Crystal, Space group, System, Theory, Remark, Result
AlBi2Cs3, No. 71, (130) facet, r2SCAN+rVV10, -, surface energy 0.19 J m-2
V6PdAl, Pm-3, -, DFT-r2SCAN, -, n(V 3d) per atom summed over filled states 4.0; centroid of the occupied V 3d PDOS (E_F = 0) -1.57 eV; n(Pd 4d) per atom summed over filled states 9.0; centroid of the occupied Pd 4d PDOS (E_F = 0) -4.53 eV; n(Al 3p) per atom summed over filled states 2.6; centroid of the occupied Al 3p PDOS (E_F = 0) -2.91 eV
chalcopyrite ZGP, No. 122, +3.38% [100]/[001] shear strain, DFT-PBEsol, -, lowest zone-centre optic mode frequency (negative when imaginary) 92.73 1/cm
Mg2AgAu4Sn, R-3m, 119Sn Mössbauer spectrum, DFT-r2SCAN, -, Sn Mössbauer isomer shift with respect to CaSnO3 or SnO2 2.04 mm/s; quadrupole splitting (QS) at the Sn site -0.10 mm/s; electric field gradient V_zz at Sn 1.16 ×10²¹ V/m²; (V_xx − V_yy)/V_zz at the Sn site 0.00
rubidium phosphide, No. 194, -, BLYP, -, volume 44.3 Å³/atom
melt-quenched amorphous Si32.5B9.2O17.5N40.8, -, -, r2SCAN+rVV10, a learned potential made the glass, mass density (ρ) 2.765 g/cm3; Young's modulus 190 GPa; ⟨CN_cation⟩ 3.83; bond length (mean) 1.667 Å; per-atom formation energy -1.50 eV/atom
CeCuMgS3, No. 11, -, DFT-r2SCAN, -, CBM effective mass 0.70 m₀
CsCrTeO6, P312, -, DFT-r2SCAN, -, hull distance 103 meV per atom; E_coh per atom 4.17 eV/atom; calculated density 4.45 g/cm3; SOC-corrected formation energy -1.552 eV/atom
AlPt4Y, No. 65, -, DFT-r2SCAN, -, elastic tensor component C11 280 GPa; elastic tensor component C12 123 GPa; elastic tensor component C13 138 GPa; elastic tensor component C22 292 GPa; elastic tensor component C23 121 GPa; elastic tensor component C33 346 GPa
Pd5Rh4Si4, No. 87, -, DFT-r2SCAN, -, shortest Rh–Si distance 2.37 Å; shortest Pd–Si distance 2.52 Å
InGa5N4, P3m1, -, DFT-r2SCAN, -, net magnetic moment μ 0.00 μB per atom
Mg2O3Zn, No. 156, pressurized to 3 GPa, PET-OMat-S (machine-learned potential), -, "lattice thermal conductivity at 300 K, averaged over x, y and z 32.47 W/mK; lattice thermal conductivity perpendicular to the c axis at 300 K 40.30 W/mK; κ_L,c(300 K) 16.82 W/mK; average κ_L at 300 K (isotopically pure) 35.14 W/mK"